DFT results

orthorhombic Al$_3$Au$_2$HfPtTi$_2$ (Amm2) was studied in SevenNet-0 (machine-learned potential), where its conventional cell volume equals 312.4 Å³, its number of atoms in the cell equals 18 and its volume per atom equals 17.36 Å³. cubic PbSr$_2$ (Fm$\bar{3}$m) was studied in DFT-r2SCAN, where its volume of the conventional unit cell equals 523.6 Å³ and its number of atoms in the cell equals 12. Within r²SCAN+U, NaCrO2 (R3m) is found to have a cell volume (hexagonal axes, Z = 3) of 123.7 Å³. Within r²SCAN+rVV10, hexagonal As$_3$Mo$_3$Rb$_2$ (P$\bar{6}$m2) is found to have a cell volume V of 415.4 Å³, a number of atoms in the cell of 16 and a volume per atom of 25.96 Å³. Within DFT-PBEsol, tetragonal IrMo$_4$ (I4/m) is found to have a conventional cell volume (10 atoms) of 151.2 Å³. Within DFT-r2SCAN, CaCo3Si2 (Imma) is found to have a unit cell volume (24 atoms) of 325.4 Å³ and a volume per atom of 13.56 Å³. Within DFT-PBE, cubic potassium fluoride (Fm$\bar{3}$m) is found to have a unit cell volume of 158.8 Å³ and a number of atoms in the cell of 8. Within DFT-r2SCAN, Co15AuGa16 (Fm-3m) is found to have a unit cell volume (128 atoms) of 1537 Å³ and a volume per atom of 12.01 Å³.